1. Ca2ZrPt4Ga3 (space group P-4m2): DFT (r2SCAN) L* 78, CIELAB a* 1, CIELAB b* (+ yellow, − blue) 4, C* (CIELAB color) 4
2. Sc5NiPd4 (space group P4/mmm): DFT (r2SCAN) L* 70, CIELAB a* 7, CIELAB b* (+ yellow, − blue) 20, C* (CIELAB color) 21
3. LaCoIn2Te (space group P4/mmm): r2SCAN+rVV10 L* 73, CIELAB a* 1, CIELAB b* (+ yellow, − blue) -5, C* (CIELAB color) 5
4. SrYGa3 (space group Cmcm): DFT (r2SCAN) L* 73, CIELAB a* 3, CIELAB b* (+ yellow, − blue) 6, C* (CIELAB color) 7
5. Zn4Al5 (space group I4/mmm): DFT (r2SCAN) L* 92, CIELAB a* -4, CIELAB b* (+ yellow, − blue) -4, C* (CIELAB color) 6
6. CeAuCd (space group P-62m): DFT (r2SCAN) L* 78, CIELAB b* (+ yellow, − blue) 1
7. NiPtZn2 (space group Pmmn): DFT (r2SCAN) L* 80, CIELAB a* -1, CIELAB b* (+ yellow, − blue) 2, C* (CIELAB color) 2
8. HfZn5 (space group P-62m): DFT (r2SCAN) L* 79, CIELAB a* -2, CIELAB b* (+ yellow, − blue) 2, C* (CIELAB color) 3